Within r²SCAN, SrAu2In in P63/mmc is found to have a ΔE_hull of 57 meV per atom, an E_coh per atom of 3.40 eV atom⁻¹, a total density of states (TDOS) at E_F of 0.41 per eV per atom, a bare linear specific-heat coefficient γ_b of 3.88 mJ/(mol K²), a mass per unit volume of 9.99 g cm⁻³ and an E_form (SOC) of -0.642 eV atom⁻¹.
Ruddlesden-Popper Ba2ZrO4 in I4/mmm, No. 139 was studied in r²SCAN, where its heat capacity C_v at 50 K equals 41.3 J/(mol K), its heat capacity C_v at 100 K equals 86.1 J/(mol K), its heat capacity C_v at 200 K equals 130.9 J/(mol K), its heat capacity C_v at 298 K equals 149.8 J/(mol K), its heat capacity C_v at 600 K equals 167.3 J/(mol K) and its heat capacity C_v at 1000 K equals 172.2 J/(mol K).
SrPdIn4 in Cmcm was studied in r²SCAN, where its heat capacity C_v at 50 K equals 81.6 J/(mol K), its heat capacity C_v at 100 K equals 124.8 J/(mol K), its heat capacity C_v at 200 K equals 142.8 J/(mol K), its heat capacity C_v at 298 K equals 146.4 J/(mol K), its heat capacity C_v at 600 K equals 148.8 J/(mol K) and its heat capacity C_v at 1000 K equals 149.4 J/(mol K).
Within PBEsol+DMFT, Co2ZnGa in I4/mmm, No. 139 is found to have a linear specific heat coefficient γ of 38.792 mJ/(mol K²).
Within r²SCAN, Ba4PtTi2O10 in Cmce, No. 64 is found to have a phonon entropy at 50 K of 42 J/(mol K), a phonon entropy at 100 K of 131 J/(mol K), a phonon entropy at 200 K of 291 J/(mol K), a phonon entropy at 298 K of 416 J/(mol K), a phonon entropy at 600 K of 680 J/(mol K) and a phonon entropy at 1000 K of 887 J/(mol K).
Ni8ZnP2 in P-1 was studied in r²SCAN, where its ΔE_hull equals 53 meV per atom, its E_coh per atom equals 4.46 eV atom⁻¹, its total density of states (TDOS) at E_F equals 0.63 per eV per atom, its bare linear specific-heat coefficient γ_b equals 16.3 mJ/(mol K²) and its mass per unit volume equals 8.25 g cm⁻³.
Ta6PtSn in Pm-3, No. 200 was studied in r²SCAN, where its ΔE_hull equals 58 meV per atom, its E_coh per atom equals 7.30 eV atom⁻¹, its total density of states (TDOS) at E_F equals 1.26 per eV per atom, its bare linear specific-heat coefficient γ_b equals 23.84 mJ/(mol K²), its mass per unit volume equals 16.25 g cm⁻³ and its E_form (SOC) equals -0.239 eV atom⁻¹.
Co2NiCuAl4 in P4mm, No. 99 was studied in PBEsol+DMFT, where its linear specific heat coefficient γ equals 9.952 mJ/(mol K²).